Simulation summary

Calculations on tetragonal Be5Co3Ni2 in P4/mmm with r²SCAN yield a unit-cell volume (10 atoms) of 85.50 Å³.
With r²SCAN, we obtain for trigonal TaTi2W3 in P3m1 a unit-cell volume of 98.05 Å³ and a number of formula units Z of 1.
Calculations on cubic Co2F6Mn2O in Fd-3m with PBE+U yield a unit-cell volume (Z = 8) of 1077 Å³.
Calculations on tetragonal GdSe2Te4Tl9 in I4/m with PBE+U yield a unit-cell volume (Z = 2) of 1092 Å³ and a volume per atom of 34.14 Å³.
Calculations on Cu3BiSe4 in Pmn21 with r²SCAN yield a unit-cell volume (16 atoms) of 373.4 Å³.
With r²SCAN+rVV10, we obtain for cubic GePt in F-43m a unit-cell volume of 170.5 Å³ and a number of formula units Z of 4.
With r²SCAN, we obtain for monoclinic BaGe2Rh2 in P2_1/c a unit-cell volume (Z = 4) of 436.0 Å³.
Calculations on B2 PtSc in Pm-3m with LDA yield a unit-cell volume (Z = 1) of 33.81 Å³.
Calculations on orthorhombic Cd2Se3Zn in Cmc2_1 with HSE06+D3 yield a unit-cell volume of 617.3 Å³, a number of atoms in the cell of 24 and a volume per atom of 25.72 Å³.
Calculations on monoclinic S4SnTa in P2/m with PBE+D3(BJ) yield a unit-cell volume (6 atoms) of 127.9 Å³.
With PBEsol, we obtain for hexagonal MoRu6Ti in P-6m2 a unit-cell volume of 110.2 Å³ and a number of atoms in the cell of 8.
With r²SCAN+rVV10, we obtain for orthorhombic B2Se6Sr in Cmc2_1 a unit-cell volume (36 atoms) of 883.1 Å³.
With PBEsol, we obtain for cubic Laves phase CaRh2 a unit-cell volume of 413.7 Å³ and a number of formula units Z of 8.
With PBEsol, we obtain for anti-CdI2-type OTi2 a unit-cell volume (Z = 1) of 35.70 Å³.
With LDA, we obtain for TiSSe in P3m1 a unit-cell volume of 228.3 Å³, a number of formula units Z of 4 and a volume per atom of 19.03 Å³.
Calculations on La2Ni3Au4 in Fmmm with MACE-MPA-0 (machine-learned potential) yield a unit-cell volume of 675.2 Å³ and a number of formula units Z of 4.
Calculations on trigonal Cl6CoKY in P312 with PET-OMat-S (machine-learned potential) yield a unit-cell volume (Z = 1) of 268.5 Å³.
Calculations on orthorhombic NiPtW2 in Pmm2 with HSE06 yield a unit-cell volume of 56.66 Å³ and a number of atoms in the cell of 4.
Calculations on orthorhombic CoCuGa2Mn4 in Pmn2_1 with r²SCAN yield a unit-cell volume of 215.7 Å³, a number of atoms in the cell of 16 and a volume per atom of 13.48 Å³.
With PBEsol, we obtain for tetragonal CuGa4Pt in P4/mmm a unit-cell volume (6 atoms) of 99.54 Å³.
Calculations on trigonal Hf3S4Se4Ti in P3m1 with PET-MAD-S 1.6+D3(BJ) (machine-learned potential) yield a unit-cell volume (12 atoms) of 274.1 Å³.
With PET-OMat-S+D3(BJ) (machine-learned potential), we obtain for tetragonal CaF2 in P4_2/mnm a unit-cell volume of 96.64 Å³, a number of formula units Z of 2 and a volume per atom of 16.11 Å³.
With r²SCAN, we obtain for tetragonal Ba3Mn4Ni2P6 in I4/mmm a unit-cell volume of 609.0 Å³ and a number of atoms in the cell of 30.
Calculations on Ti4NbN4 in I4/m with r²SCAN+SOC yield a unit-cell volume (18 atoms) of 191.8 Å³.